Formula; Space group; Case; Theory; Remark; Result
platinum sulfide (PtS2); R-3m; point defect Cl_S; r2SCAN+rVV10 with HSE06 band edges; -; "no-phonon line energy for hole trapping by the defect in charge state 0 1.30 eV; relaxation energy for hole capture in charge state 0 0.46 eV; average phonon energy ⟨ħω⟩ for hole trapping at a defect of charge 0 25 meV; S (Huang–Rhys, lower bound) for h⁺ capture at q = 0 18.4; classical hole capture barrier from the configuration coordinate diagram (initial charge 0) 0.38 eV; luminescence peak if a centre of charge 0 captures a hole radiatively 0.84 eV"
zirconium fluoride (ZrF4); P21/c; point defect Nb_Zr; r2SCAN with HSE06 band edges; -; "no-phonon line energy for hole trapping by the defect in charge state 0 5.14 eV; relaxation energy for hole capture in charge state 0 1.33 eV; average phonon energy ⟨ħω⟩ for hole trapping at a defect of charge 0 70 meV; S (Huang–Rhys, lower bound) for h⁺ capture at q = 0 19.0; luminescence peak if a centre of charge 0 captures a hole radiatively 3.81 eV"
trigonal FOY; -; point defect Ru_i; HSE06; -; "no-phonon line energy for hole trapping by the defect in charge state +1 3.99 eV; relaxation energy for hole capture in charge state +1 1.53 eV; average phonon energy ⟨ħω⟩ for hole trapping at a defect of charge +1 55 meV; S (Huang–Rhys, lower bound) for h⁺ capture at q = +1 27.8; classical hole capture barrier from the configuration coordinate diagram (initial charge +1) 0.99 eV; luminescence peak if a centre of charge +1 captures a hole radiatively 2.46 eV"
Mg2SnS4; Pnma; Sn vacancy; r2SCAN with HSE06 band edges; further charges may be stable; "zero-phonon line (ZPL) for electron capture at q = +1 1.79 eV; reorganisation energy λ for electron capture by a centre of charge +1 0.99 eV; PL band maximum ħω_max for radiative capture of a CBM electron in charge state +1 0.80 eV; 300 K emission peak width (FWHM) for capture of a CBM electron by the +1 charge state 0.56 eV"
O4SiTi; F-43m; point defect Al_Ti; r2SCAN with HSE06 band edges; further charges may be stable; "zero-phonon line (ZPL) for electron capture at q = 0 3.73 eV; reorganisation energy λ for electron capture by a centre of charge 0 1.23 eV; ⟨ħω⟩ (e⁻ capture, initial q = 0) 92 meV; S (Huang–Rhys, lower bound) for e⁻ capture at q = 0 13.3; classical barrier for electron capture by multiphonon emission at a center of charge 0 1.27 eV; PL band maximum ħω_max for radiative capture of a CBM electron in charge state 0 2.50 eV"
CdZn3O4; Pmn21; O vacancy, site 2a at 0 0.8 0.13; r2SCAN with HSE06 band edges; further charges may be stable; "no-phonon line energy for hole trapping by the defect in charge state 0 1.25 eV; relaxation energy for hole capture in charge state 0 0.63 eV; average phonon energy ⟨ħω⟩ for hole trapping at a defect of charge 0 26 meV; S (Huang–Rhys, lower bound) for h⁺ capture at q = 0 23.9; classical hole capture barrier from the configuration coordinate diagram (initial charge 0) 0.15 eV; luminescence peak if a centre of charge 0 captures a hole radiatively 0.62 eV"
CaClHO; P63mc; point defect v_Cl; r2SCAN with HSE06 band edges; further charges may be stable; "no-phonon line energy for hole trapping by the defect in charge state 0 5.16 eV; relaxation energy for hole capture in charge state 0 1.18 eV; average phonon energy ⟨ħω⟩ for hole trapping at a defect of charge 0 52 meV; S (Huang–Rhys, lower bound) for h⁺ capture at q = 0 22.8; classical hole capture barrier from the configuration coordinate diagram (initial charge 0) 3.37 eV; luminescence peak if a centre of charge 0 captures a hole radiatively 3.99 eV"
Ba2TeSe2; I4/mmm; Br on Se's site; r2SCAN+rVV10 with HSE06 band edges; -; "no-phonon line energy for hole trapping by the defect in charge state 0 0.95 eV; relaxation energy for hole capture in charge state 0 0.85 eV; average phonon energy ⟨ħω⟩ for hole trapping at a defect of charge 0 16 meV; S (Huang–Rhys, lower bound) for h⁺ capture at q = 0 51.6; classical hole capture barrier from the configuration coordinate diagram (initial charge 0) 0.00 eV"
Ga2SbP; I-42d; Fe on Ga's site; r2SCAN with HSE06 band edges; -; "zero-phonon line (ZPL) for electron capture at q = 0 1.05 eV; reorganisation energy λ for electron capture by a centre of charge 0 0.10 eV; PL band maximum ħω_max for radiative capture of a CBM electron in charge state 0 0.96 eV; 300 K emission peak width (FWHM) for capture of a CBM electron by the 0 charge state 0.17 eV"
GeK4Se4; P-43n; point defect v_K, site 8e at 0.15 0.15 0.15; r2SCAN+rVV10 with HSE06 band edges; further charges may be stable; "zero-phonon line (ZPL) for electron capture at q = 0 2.05 eV; reorganisation energy λ for electron capture by a centre of charge 0 0.75 eV; ⟨ħω⟩ (e⁻ capture, initial q = 0) 20 meV; S (Huang–Rhys, lower bound) for e⁻ capture at q = 0 37.8; classical barrier for electron capture by multiphonon emission at a center of charge 0 0.57 eV; PL band maximum ħω_max for radiative capture of a CBM electron in charge state 0 1.30 eV"
monoclinic Ba2BiO6Ta; -; point defect v_O, site 8j at 0.03 0.27 0.31; r2SCAN with HSE06 band edges; "further charges may be stable; The perfect crystal gains by a distortion that a defect or a carrier set off in another calculation, so it is probably unstable at 0 K, and these numbers are for the undistorted form"; "no-phonon line energy for hole trapping by the defect in charge state 0 1.99 eV; relaxation energy for hole capture in charge state 0 0.85 eV; average phonon energy ⟨ħω⟩ for hole trapping at a defect of charge 0 52 meV; classical hole capture barrier from the configuration coordinate diagram (initial charge 0) 0.39 eV; luminescence peak if a centre of charge 0 captures a hole radiatively 1.14 eV; emission bandwidth at 300 K for hole capture by a center of charge 0 0.57 eV"
Zr2Se3S; Pmn21; S vacancy; r2SCAN+rVV10 with HSE06 band edges; further charges may be stable; "no-phonon line energy for hole trapping by the defect in charge state +1 0.85 eV; relaxation energy for hole capture in charge state +1 0.18 eV; luminescence peak if a centre of charge +1 captures a hole radiatively 0.67 eV; emission bandwidth at 300 K for hole capture by a center of charge +1 0.23 eV"
CLi2N2; I4/mmm; point defect v_Li; r2SCAN with HSE06 band edges; further charges may be stable; "zero-phonon line (ZPL) for electron capture at q = 0 3.47 eV; reorganisation energy λ for electron capture by a centre of charge 0 0.85 eV; ⟨ħω⟩ (e⁻ capture, initial q = 0) 79 meV; S (Huang–Rhys, lower bound) for e⁻ capture at q = 0 10.9; classical barrier for electron capture by multiphonon emission at a center of charge 0 2.01 eV; PL band maximum ħω_max for radiative capture of a CBM electron in charge state 0 2.62 eV"
N8O6P6Sr3; P-3; point defect Si_N, site 6g at 0.03 0.33 0.39; r2SCAN with HSE06 band edges; -; "no-phonon line energy for hole trapping by the defect in charge state -1 3.12 eV; relaxation energy for hole capture in charge state -1 0.83 eV; average phonon energy ⟨ħω⟩ for hole trapping at a defect of charge -1 83 meV; S (Huang–Rhys, lower bound) for h⁺ capture at q = -1 9.9; classical hole capture barrier from the configuration coordinate diagram (initial charge -1) 1.59 eV; luminescence peak if a centre of charge -1 captures a hole radiatively 2.29 eV"
CoGeTe; Pbca; point defect v_Te; r2SCAN with HSE06 band edges; -; "zero-phonon line (ZPL) for electron capture at q = +1 0.51 eV; reorganisation energy λ for electron capture by a centre of charge +1 0.07 eV; PL band maximum ħω_max for radiative capture of a CBM electron in charge state +1 0.44 eV; 300 K emission peak width (FWHM) for capture of a CBM electron by the +1 charge state 0.14 eV"
magnesium zinc sulfide (MgZnS2); P-4m2; point defect Li_Mg; r2SCAN with HSE06 band edges; -; "zero-phonon line (ZPL) for electron capture at q = 0 2.92 eV; reorganisation energy λ for electron capture by a centre of charge 0 0.58 eV; ⟨ħω⟩ (e⁻ capture, initial q = 0) 32 meV; S (Huang–Rhys, lower bound) for e⁻ capture at q = 0 18.2; classical barrier for electron capture by multiphonon emission at a center of charge 0 2.37 eV; PL band maximum ħω_max for radiative capture of a CBM electron in charge state 0 2.34 eV"
cesium yttrium cadmium selenide (CsYCdSe3); Cmcm; point defect Zr_Y; r2SCAN+rVV10 with HSE06 band edges; -; "no-phonon line energy for hole trapping by the defect in charge state 0 2.00 eV; relaxation energy for hole capture in charge state 0 0.41 eV; average phonon energy ⟨ħω⟩ for hole trapping at a defect of charge 0 21 meV; S (Huang–Rhys, lower bound) for h⁺ capture at q = 0 19.8; classical hole capture barrier from the configuration coordinate diagram (initial charge 0) 1.53 eV; luminescence peak if a centre of charge 0 captures a hole radiatively 1.59 eV"
Si2Se3S; Cm; N on Se's site, site 2a at 0.37 0 0.09; r2SCAN+rVV10 with HSE06 band edges; further charges may be stable; "zero-phonon line (ZPL) for electron capture at q = 0 1.60 eV; reorganisation energy λ for electron capture by a centre of charge 0 0.67 eV; ⟨ħω⟩ (e⁻ capture, initial q = 0) 50 meV; classical barrier for electron capture by multiphonon emission at a center of charge 0 0.32 eV; PL band maximum ħω_max for radiative capture of a CBM electron in charge state 0 0.92 eV; 300 K emission peak width (FWHM) for capture of a CBM electron by the 0 charge state 0.50 eV"
magnesium cadmium telluride (MgCdTe2); I-42d; point defect Te_Cd; r2SCAN+rVV10 with HSE06 band edges; further charges may be stable; "no-phonon line energy for hole trapping by the defect in charge state -2 1.63 eV; relaxation energy for hole capture in charge state -2 0.37 eV; luminescence peak if a centre of charge -2 captures a hole radiatively 1.26 eV; emission bandwidth at 300 K for hole capture by a center of charge -2 0.33 eV"
O12P4RbTm; P21/c; point defect O_i; r2SCAN with HSE06 band edges; -; "zero-phonon line (ZPL) for electron capture at q = -1 3.91 eV; reorganisation energy λ for electron capture by a centre of charge -1 1.90 eV; ⟨ħω⟩ (e⁻ capture, initial q = -1) 74 meV; S (Huang–Rhys, lower bound) for e⁻ capture at q = -1 25.7; classical barrier for electron capture by multiphonon emission at a center of charge -1 0.53 eV; PL band maximum ħω_max for radiative capture of a CBM electron in charge state -1 2.01 eV"
Na6CdCl8; Fm-3m; Cl vacancy, site 24e at 0.24 0 0; r2SCAN with HSE06 band edges; further charges may be stable; "no-phonon line energy for hole trapping by the defect in charge state -1 4.05 eV; relaxation energy for hole capture in charge state -1 1.71 eV; average phonon energy ⟨ħω⟩ for hole trapping at a defect of charge -1 17 meV; S (Huang–Rhys, lower bound) for h⁺ capture at q = -1 99.3; classical hole capture barrier from the configuration coordinate diagram (initial charge -1) 0.80 eV; luminescence peak if a centre of charge -1 captures a hole radiatively 2.34 eV"
N2PtS2; C2/m; point defect C_N; r2SCAN+rVV10 with HSE06 band edges; -; "no-phonon line energy for hole trapping by the defect in charge state -1 1.95 eV; relaxation energy for hole capture in charge state -1 0.27 eV; luminescence peak if a centre of charge -1 captures a hole radiatively 1.68 eV; emission bandwidth at 300 K for hole capture by a center of charge -1 0.30 eV"
GeO6SrTe; P312; point defect Al_Ge; r2SCAN with HSE06 band edges; further charges may be stable; "zero-phonon line (ZPL) for electron capture at q = 0 3.23 eV; reorganisation energy λ for electron capture by a centre of charge 0 1.67 eV; ⟨ħω⟩ (e⁻ capture, initial q = 0) 67 meV; S (Huang–Rhys, lower bound) for e⁻ capture at q = 0 24.9; classical barrier for electron capture by multiphonon emission at a center of charge 0 0.37 eV; PL band maximum ħω_max for radiative capture of a CBM electron in charge state 0 1.57 eV"
O5PdSe2; C2/c; point defect F_O, site 8f at 0.13 0.23 0.13; r2SCAN+rVV10 with HSE06 band edges; -; no-phonon line energy for hole trapping by the defect in charge state 0 1.64 eV
akimotoite (MgSiO3); R-3; Li on Mg's site; r2SCAN with HSE06 band edges; further charges may be stable; "zero-phonon line (ZPL) for electron capture at q = 0 6.46 eV; reorganisation energy λ for electron capture by a centre of charge 0 1.46 eV; ⟨ħω⟩ (e⁻ capture, initial q = 0) 81 meV; S (Huang–Rhys, lower bound) for e⁻ capture at q = 0 18.1; classical barrier for electron capture by multiphonon emission at a center of charge 0 4.27 eV; PL band maximum ħω_max for radiative capture of a CBM electron in charge state 0 5.00 eV"
CsNaTiO3; Cmcm; Nb on Ti's site; r2SCAN with HSE06 band edges; further charges may be stable; "no-phonon line energy for hole trapping by the defect in charge state 0 4.00 eV; relaxation energy for hole capture in charge state 0 0.95 eV; average phonon energy ⟨ħω⟩ for hole trapping at a defect of charge 0 74 meV; S (Huang–Rhys, lower bound) for h⁺ capture at q = 0 12.7; classical hole capture barrier from the configuration coordinate diagram (initial charge 0) 2.45 eV; luminescence peak if a centre of charge 0 captures a hole radiatively 3.05 eV"
Mo2O9SbY; C2/c; point defect Zr_Y, site 4e at 0 0.67 0.25; r2SCAN with HSE06 band edges; further charges may be stable; "no-phonon line energy for hole trapping by the defect in charge state 0 3.00 eV; relaxation energy for hole capture in charge state 0 1.01 eV; average phonon energy ⟨ħω⟩ for hole trapping at a defect of charge 0 77 meV; S (Huang–Rhys, lower bound) for h⁺ capture at q = 0 13.1; classical hole capture barrier from the configuration coordinate diagram (initial charge 0) 0.97 eV; luminescence peak if a centre of charge 0 captures a hole radiatively 1.99 eV"
LaO12Sb5; R-3m; point defect v_O, site 18h at 0.13 0.87 0.72; r2SCAN with HSE06 band edges; further charges may be stable; "zero-phonon line (ZPL) for electron capture at q = +2 2.51 eV; reorganisation energy λ for electron capture by a centre of charge +2 1.20 eV; ⟨ħω⟩ (e⁻ capture, initial q = +2) 46 meV; S (Huang–Rhys, lower bound) for e⁻ capture at q = +2 26.1; classical barrier for electron capture by multiphonon emission at a center of charge +2 0.36 eV; PL band maximum ħω_max for radiative capture of a CBM electron in charge state +2 1.31 eV"
fibrous red P; P-1; point defect Se_P, site 2i at 0.29 0.37 0.33; r2SCAN+rVV10 with HSE06 band edges; -; "zero-phonon line (ZPL) for electron capture at q = +1 1.29 eV; reorganisation energy λ for electron capture by a centre of charge +1 0.54 eV; ⟨ħω⟩ (e⁻ capture, initial q = +1) 22 meV; S (Huang–Rhys, lower bound) for e⁻ capture at q = +1 24.5; classical barrier for electron capture by multiphonon emission at a center of charge +1 0.26 eV; PL band maximum ħω_max for radiative capture of a CBM electron in charge state +1 0.75 eV"
stannite Cu2ZnSiTe4; I-42m; P on Si's site; r2SCAN+rVV10 with HSE06 band edges; -; "zero-phonon line (ZPL) for electron capture at q = +1 0.63 eV; reorganisation energy λ for electron capture by a centre of charge +1 0.12 eV; ⟨ħω⟩ (e⁻ capture, initial q = +1) 17 meV; S (Huang–Rhys, lower bound) for e⁻ capture at q = +1 7.0; classical barrier for electron capture by multiphonon emission at a center of charge +1 0.54 eV; PL band maximum ħω_max for radiative capture of a CBM electron in charge state +1 0.51 eV"
strontium niobium nitride (Sr2NbN3); C2/c; point defect Li_Sr, site 8f at 0.24 0.2 0.86; r2SCAN with HSE06 band edges; -; "zero-phonon line (ZPL) for electron capture at q = 0 2.81 eV; reorganisation energy λ for electron capture by a centre of charge 0 0.41 eV; ⟨ħω⟩ (e⁻ capture, initial q = 0) 60 meV; S (Huang–Rhys, lower bound) for e⁻ capture at q = 0 6.9; classical barrier for electron capture by multiphonon emission at a center of charge 0 3.47 eV; PL band maximum ħω_max for radiative capture of a CBM electron in charge state 0 2.40 eV"
magnesium niobium oxide (MgNb2O6); Pbcn; point defect Pm_Mg; r2SCAN with HSE06 band edges; further charges may be stable; "no-phonon line energy for hole trapping by the defect in charge state 0 4.36 eV; relaxation energy for hole capture in charge state 0 0.85 eV; average phonon energy ⟨ħω⟩ for hole trapping at a defect of charge 0 80 meV; S (Huang–Rhys, lower bound) for h⁺ capture at q = 0 10.6; classical hole capture barrier from the configuration coordinate diagram (initial charge 0) 3.63 eV; luminescence peak if a centre of charge 0 captures a hole radiatively 3.51 eV"